Computed values

Ba3Lu2O6 (I4/mmm), valence-band holes by r²SCAN+SOC -> maximum power factor divided by relaxation time at room temperature 10 ×10¹⁰ W/(m K² s), maximum power factor divided by relaxation time at 600 K 23 ×10¹⁰ W/(m K² s), maximum power factor divided by relaxation time at 900 K 31 ×10¹⁰ W/(m K² s)